compound  symmetry  method  CIE L*  CIELAB a*  b* value  C*ab
cubic La3Al  #221  r2SCAN meta-GGA  87  0.00  2  2
orthorhombic Ca8Rh3Ag2  #65  r2SCAN meta-GGA  82  0.00  8  8